Calculated properties

According to r2SCAN, Ca₄In₂Sn₅ [No. 10] has a N(E_F) including spin-orbit coupling of 0.39 per eV per atom.
According to r2SCAN+rVV10, Tl₂U₃S₈ [No. 12] has a distance between the nearest uranium and sulfur atoms of 2.59 Å and a distance between the nearest thallium and sulfur atoms of 3.09 Å.